Calculated properties

Ba2AlVO6 [Fm-3m] | DFT (PBEsol) | lowest zone-centre optic mode frequency (negative when imaginary): 143.8 cm-1 | mean high-frequency relative permittivity: 6.313 | direction-averaged n(0): 2.513 | optical anisotropy Δn (n$_e$ − n$_o$): 0.000
Be2Zn2TeSe3 [Pm] | DFT (PBEsol) | lowest zone-centre optic mode frequency (negative when imaginary): 51.49 cm-1 | mean high-frequency relative permittivity: 7.147 | direction-averaged n(0): 2.674